Simulation summary

[HSE06@PBE] CsSrCl3 in Pm-3m, #221, using the CsCdCl3 cell parameters: theoretical minimum direct band gap = 7.068 eV
[GW (G0W0@PBE)] 3C-SiC, -0.5% biaxial strain parallel to (001): theoretical minimum direct band gap = 5.611 eV [expt.: unstrained SiC (cubic, F-43m): smallest direct gap = 6.0 eV (300 K)]
[GW (G0W0@PBE)] hexagonal GaN: theoretical minimum direct band gap = 3.118 eV [expt.: band gap = 3.4 eV (wurtzite, at Γ)]
[rSCAN] Au2S in Pn-3m, #224, external pressure of 1 GPa: theoretical minimum direct band gap = 2.385 eV